We ran DFT (r2SCAN) on Cr2CoB2 in Cmmm and found that its ε′(633 nm) is 6.7 and its imaginary part of the dielectric function at 633 nm is 24.
We ran r²SCAN+rVV10 with HSE06 band edges on Ti on V's site in alpha-V2O5 in Pmmn and found that its number of unpaired electrons in the +2 charge state is 1, its number of unpaired electrons in the +1 charge state is 0.00 and its number of unpaired electrons in the -1 charge state is 0.00.
We ran DFT-PBEsol on CaCu3Ge in P4mm and found that its E_form is -0.20 eV per atom.
When Zr4Si5Ge3 in Cm is calculated with DFT (r2SCAN), the E_form is -0.64 eV per atom.
We ran r²SCAN with spin–orbit coupling on holes in Ba2LaSbO6 in C2/m (remark: The holes are so heavy that they may hop rather than move in bands, which the calculation assumes) and found that its maximum PF/τ at room temperature is 23 ×10¹⁰ W/(m K² s), its maximum PF/τ at 600 K is 27 ×10¹⁰ W/(m K² s) and its maximum PF/τ at 900 K is 31 ×10¹⁰ W/(m K² s).
We ran DFT-PBEsol on MgHgZn6S4Se4 in Fmm2 (remark: doubtful) and found that its static εr is 10.5.
When TiNbV4 in F-43m is calculated with DFT (r2SCAN), the shear modulus G is 19.7 GPa, the modulus of elasticity in tension is 56.8 GPa, the Poisson's ratio (μ) is 0.44, the theoretical density is 6.40 g/cm3, the bulk modulus B is 168 GPa and the universal anisotropy factor AU is 0.11.
When VNiPd2 in I4/mmm is calculated with DFT (r2SCAN), the PDOS(EF) of vanadium 3d orbitals per eV per atom of V is 1.28, the PDOS(EF) of nickel 3d orbitals per eV per atom of Ni is 0.94 and the PDOS(EF) of palladium 4d orbitals per eV per atom of Pd is 0.32.